First-principles data

With HSE, we obtain for K3TlAc2O6 [C2/m] a computed smallest direct gap of 2.93 eV, a computed band gap with SOC of 2.69 eV and a computed lowest direct energy gap with spin–orbit effects of 2.70 eV.

With r²SCAN, we obtain for the (100) surface of Ca<sub>2</sub>ZrO<sub>4</sub> [C2/m, No. 12] a surface formation energy of 0.74 J/m².

Calculations on SrAu<sub>10</sub>Ga<sub>2</sub> [Fmmm, No. 69] with r²SCAN yield an average Bader volume of Sr of 17.9 Å^3, an average Bader volume of Au of 20.6 Å^3 and an average Bader volume of Ga of 12.0 Å^3.

Calculations on Lu2Mn2O7 [Fd-3m] with HSE yield a largest sphere-integrated Mn moment magnitude of 2.70 μB.

With r²SCAN+rVV10, we obtain for AsN<sub>4</sub>S<sub>4</sub>F<sub>5</sub> [P2<sub>1</sub>/m, No. 11] an energy above hull (E<sub>hull</sub>) of 271 meV/atom, a cohesive energy (E<sub>coh</sub>) of 3.52 eV atom⁻¹ and a theoretical density of 2.74 g/cm^3.

Calculations on Fddd Ag2SO4(001) on R-3m Ba3Nb2O8(0001) with r²SCAN+rVV10 yield a work of separation of 0.57 J/m², a minimum interfacial distance of 2.32 Å and an interface dipole potential of 3.01 eV.

With GGA-PBEsol, we obtain for NaCdCl<sub>3</sub> [R-3, No. 148] a total (electronic + ionic) dielectric constant of 7.3.

Calculations on K<sub>2</sub>CdP<sub>2</sub>O<sub>7</sub> [C2/c, No. 15] with r²SCAN yield a F<sub>vib</sub>(50 K) of 79 meV/atom, a F<sub>vib</sub>(100 K) of 76 meV/atom, a F<sub>vib</sub>(200 K) of 65 meV/atom, a F<sub>vib</sub>(298 K) of 46 meV/atom, a F<sub>vib</sub>(600 K) of -46 meV/atom and a F<sub>vib</sub>(1000 K) of -220 meV/atom.

Calculations on Cu<sub>2</sub>ZnPbTe<sub>4</sub> [I-42m, No. 121] with r²SCAN yield a formation energy from the elements of -0.24 eV atom⁻¹.

Calculations on AgCu<sub>2</sub>SnTe<sub>4</sub> [I-42m, No. 121] with r²SCAN+rVV10 yield an average Bader volume of Ag of 24.3 Å^3, an average Bader volume of Cu of 16.8 Å^3, an average Bader volume of Sn of 26.4 Å^3 and an average Bader volume of Te of 36.3 Å^3.

With r²SCAN, we obtain for the (110) surface of Mo<sub>2</sub>Si [I4/mcm, No. 140] (top layer a half-occupied layer of Mo, then 2 Mo) a work function of 4.37 eV.

With r²SCAN, we obtain for IrCu<sub>2</sub> [P-3m1, No. 164] an absorptive part of the interband relative permittivity at 0.5 eV of 36, an absorptive part of the interband relative permittivity at 0.75 eV of 40, an absorptive part of the interband relative permittivity at 1 eV of 34, an absorptive part of the interband relative permittivity at 1.25 eV of 29, an absorptive part of the interband relative permittivity at 1.5 eV of 30 and an absorptive part of the interband relative permittivity at 2 eV of 26.